AsC2SeZr4 (P-6m2, No. 187) by GAM => mean atomic volume 16.5 Å3/atom
ordered In0.625Ga0.375Se0.875S0.125 (P3m1, No. 156), +2.4% (0001) biaxial strain by rev-vdW-DF2 => mean atomic volume 28.5 Å3/atom